First-principles data

Task: estimate the HSE06 result for a neutral He interstitial defect (He$_\text{i}$) in Ir$_{2}$InO$_{6}$ (space group #162) (27 atoms per supercell).
Answer: net spin moment of the cell 9 μB and largest spin moment on one atom 0.752 μB

Q: What does rVV10 give for a sheet of InGa5Te3Se3 (space group Cm) (2 layers)?
A: The cleavage energy is 0.37 J/m².

Q: What does r²SCAN give for In4Al3P6Sb (space group R3m) (on the lattice of In4Al3As6Sb)?
A: The mean distance to the nearest neighbour is 2.522 Å and the mean distance from the P site to its 4 nearest neighbours is 2.576 Å.

Q: What does HSE06 give for PrRhGe3 (space group I4mm)?
A: The undoped Seebeck coefficient (300 K) is 0 μV/K, the undoped Seebeck coefficient (600 K) is 0 μV/K and the undoped Seebeck coefficient (900 K) is 0 μV/K.

Q: What does PBEsol+SOC give for RbNaMoF$_{6}$ (space group #149)?
A: The magnetic moment is 0.22 μB per atom.

Q: What does r2SCAN with spin–orbit coupling give for tetragonal BaCu$_{2}$S$_{2}$ (remark: The undoped crystal's own electrons and holes change the coefficient by 10 μV/K or more up to 10¹⁸ per cm³ at 600 K and up to 10¹⁹ at 900 K, and the second set's often at heavier doping and lower temperature too. Those values, of which some even have their sign reversed, hang on the gap, and on giving electrons and holes the same relaxation time. r2SCAN usually makes a gap too narrow. HSE06 gives these bands a gap of 1.45 eV)?
A: The undoped conductivity over relaxation time (a, 600 K) is 0.014 ×10¹⁸ per Ω m s, the undoped conductivity over relaxation time (a, 900 K) is 0.27 ×10¹⁸ per Ω m s, the undoped conductivity over relaxation time (c, 600 K) is 0.0016 ×10¹⁸ per Ω m s and the undoped conductivity over relaxation time (c, 900 K) is 0.028 ×10¹⁸ per Ω m s.

Q: What does r²SCAN give for Ti$_{2}$PtCuGa$_{2}$ (space group #187)?
A: The resistivity times mean free path along worst axis is 23.8 ×10⁻¹⁶ Ω m² and the spin polarisation of current is -39 %.

Task: estimate the HSE06 result for CaMg$_{2}$CdTe$_{3}$Se (space group #42).
Answer: energy relative to the Immm order 20.84 meV/atom

Task: estimate the HSE06 result for Al on Zn's site in MgZnSe2 (space group Pna21).
Answer: transition level above valence band (+1/0) 3.08 eV and transition level below conduction band (+1/0) 0.04 eV

Q: What does r²SCAN give for Lu$_{3}$Mg$_{2}$CrS$_{8}$ (space group #166)?
A: The energy above hull is 38 meV/atom, the cohesive energy is 5.00 eV/atom and the density is 4.69 g/cm³.

Task: estimate the r2SCAN shifted to the HSE06 gap result for GdYS3 (space group Pnma).
Answer: computed onset above band gap 0.51 eV, onset of direct absorption at 10 per μm 3.04 eV, direct absorption at 589 nm 1.1 per μm and efficiency of an ideal solar cell 0.5 μm thick by direct absorption 15.0 %

Q: What does PBEsol give for ScOs$_{2}$ (space group #227)?
A: The lattice constant a is 7.318 Å, the density is 14.42 g/cm³ and the mean distance to the nearest neighbour is 2.736 Å.

Q: What does r2SCAN with HSE06 band edges give for a S-site vacancy (V$_\text{S}$) in Zn$_{3}$SeS$_{2}$ (space group #9) (4a site at x = 0.39, y = 0.25, z = 0.63, growth conditions giving the lowest defect formation energy) (remark: further charges may be stable)?
A: The formation energy with Fermi level in mid gap is 2.17 eV.

Task: estimate the r2SCAN with spin–orbit coupling result for Na2PtC2 (space group P-3m1) (remark: The undoped crystal's own electrons and holes change the coefficient by 10 μV/K or more up to 10¹⁹ per cm³ at 300 K, up to 10²⁰ at 600 K and up to 10²⁰ at 900 K, and the second set's often at heavier doping and lower temperature too. Those values, of which some even have their sign reversed, hang on the gap, and on giving electrons and holes the same relaxation time. r2SCAN usually makes a gap too narrow. HSE06 gives these bands a gap of 0.62 eV).
Answer: undoped Seebeck coefficient with scattering by density of states (300 K) -303 μV/K, undoped Seebeck coefficient with scattering by density of states (600 K) -179 μV/K and undoped Seebeck coefficient with scattering by density of states (900 K) -137 μV/K

Q: What does r2SCAN with HSE06 band edges give for an O interstitial (O$_\text{i}$) in Ag$_{3}$BiO$_{3}$ (space group #80) (remark: further charges may be stable)?
A: The zero phonon line (electron capture at charge -1) is 1.38 eV, the relaxation energy (electron capture at charge -1) is 0.43 eV, the emission peak if radiative (electron capture at charge -1) is 0.96 eV and the emission width at 300 K (electron capture at charge -1) is 0.39 eV.

Task: estimate the r2SCAN+rVV10 result for I-42d CuAlS2(110) on C2/m As2Te3(201).
Answer: work of separation 0.27 J/m², shortest distance across 2.70 Å and interface dipole 1.08 eV

Q: What does r²SCAN give for neodymium oxytelluride (space group #139) (at a temperature of 300 K)?
A: The lattice thermal conductivity (a) is 9.0 W/(m K), the lattice thermal conductivity (b) is 9.0 W/(m K) and the lattice thermal conductivity (c) is 3.1 W/(m K).

Q: What does r2SCAN+U+rVV10 shifted to the HSE06 gap give for Rb$_{2}$LiVI$_{6}$ (space group #12)?
A: The computed onset above band gap is 0.21 eV, the onset of direct absorption at 10 per μm is 2.12 eV, the direct absorption at 589 nm is 9.3 per μm and the efficiency of an ideal solar cell 0.5 μm thick by direct absorption is 22.0 %.

Task: estimate the PBEsol result for Ni4SiAs3 (space group P-6m2).
Answer: volume 13.5 Å³ per atom

Task: estimate the r2SCAN+rVV10 shifted to the HSE06 gap result for InSbS$_{3}$ (space group #62).
Answer: computed onset above band gap 0.16 eV, onset of direct absorption at 10 per μm 2.95 eV, direct absorption at 589 nm 0.00 per μm and efficiency of an ideal solar cell 0.5 μm thick by direct absorption 14.9 %

Q: What does r²SCAN give for monoclinic Cu2SiS3 (space group Cc) (remark: signs depend on the cell's orientation)?
A: The second-harmonic coefficient (d33) is -24.1 pm/V, the second-harmonic coefficient (d32) is -18.1 pm/V, the second-harmonic coefficient (d12) is -15.7 pm/V, the second-harmonic coefficient (d11) is 13.0 pm/V, the second-harmonic coefficient (d13) is -9.04 pm/V and the second-harmonic coefficient (d31) is -7.85 pm/V.

Q: What does r2SCAN with spin-orbit coupling give for RaSr$_{2}$PbTe$_{4}$ (space group #65) (temperature: 600, doping: 21)?
A: The conductivity mass with 10²¹ electrons per cm³ at 600 K is 0.78 mₑ, the peak power factor with electrons at 600 K for 10 fs is 17.6 μW/(cm K²), the peak power factor with electrons at 600 K for 10 fs along the best axis is 36.5 μW/(cm K²), the conductivity mass with 10²¹ holes per cm³ at 600 K is 1.64 mₑ, the peak power factor with holes at 600 K for 10 fs is 42.8 μW/(cm K²) and the peak power factor with holes at 600 K for 10 fs along the best axis is 46.4 μW/(cm K²).

Task: estimate the r²SCAN result for Cu$_{4}$ScTe$_{4}$ (space group #121).
Answer: electrons per atom (filled shells, Te 5p) 4.7 and band centre from the Fermi level (filled shells, Te 5p) -2.87 eV

Q: What does r2SCAN+rVV10 give for amorphous Sn43Ga36Si21 oxide (remark: a learned potential made the glass)?
A: The density is 5.122 g/cm³, the Young's modulus is 97.297 GPa, the mean coordination of the cations is 4.986, the mean bond length is 1.934 Å and the formation energy is -2.041 eV/atom.

Task: estimate the r²SCAN result for V$_{4}$Cr$_{3}$Al (space group #123).
Answer: elastic constant (C11) 220 GPa, elastic constant (C12) 80.5 GPa, elastic constant (C13) 72.0 GPa, elastic constant (C33) 241 GPa, elastic constant (C44) 60.4 GPa and elastic constant (C66) 82.8 GPa

Task: estimate the PET-MAD-S 1.6+D3(BJ) (machine-learned potential) result for PbSi$_{4}$C$_{5}$ (space group #119).
Answer: lowest optical phonon at the zone centre (negative if imaginary) 108.2 cm⁻¹, mean lattice thermal conductivity at 300 K 125.0 W/(m K), lattice thermal conductivity across the c axis at 300 K 165.1 W/(m K) and mean lattice thermal conductivity at 300 K with a single isotope of each element 134.7 W/(m K)

Task: estimate the r2SCAN+rVV10 shifted to the HSE06 gap result for RbYPo$_{2}$ (space group #166).
Answer: computed onset above band gap 0.77 eV, onset of direct absorption at 10 per μm 2.59 eV, direct absorption at 589 nm 0.00 per μm and efficiency of an ideal solar cell 0.5 μm thick by direct absorption 8.4 %

Q: What does r2SCAN+rVV10 give for Nb$_{2}$V$_{2}$CN$_{3}$ (space group #6) (remark: doubtful: it includes the strain energy of another functional's geometry)?
A: The formation energy is -1.06 eV per atom.

Q: What does r²SCAN give for TiVW2 (space group F-43m)?
A: The density of states within about 0.2 eV of the Fermi level is 1.273 states/eV per atom, the mean Fermi velocity is 4.516 10⁵ m/s, the Drude plasma energy (mean over directions) is 7.315 eV and the resistivity times mean free path, ρλ (mean over directions) is 4.867 10⁻¹⁶ Ω m².

Q: What does r²SCAN give for BiPtS (space group P213)?
A: The quadrupole coupling size (S) is 1.73 MHz and the highest NQR line (S) is 0.864 MHz.

Task: estimate the r²SCAN result for ordered SrIr$_{2}$Sb$_{0.5}$As$_{1.5}$ (space group #115).
Answer: states at the Fermi level 0.42 per eV per atom

Task: estimate the r2SCAN-L result for tetragonal palladium sulfide.
Answer: lattice constant a 6.511 Å and lattice constant c 6.677 Å
In experiments on it, a = 6.44, c = 6.64 Å (PdS type).